{"compound": "Cu5Zn", "space_group": "No. 12", "method": "DFT (r2SCAN)", "N(EF) [per eV per atom]": 0.28}
{"compound": "Cu6Al5", "space_group": "No. 65", "method": "DFT (r2SCAN)", "N(EF) [per eV per atom]": 0.20}
{"compound": "V11CrB8", "space_group": "No. 10", "method": "DFT (r2SCAN)", "N(EF) [per eV per atom]": 0.24}
{"compound": "TbPt2In", "space_group": "No. 194", "method": "DFT (r2SCAN)", "N(EF) [per eV per atom]": 0.50}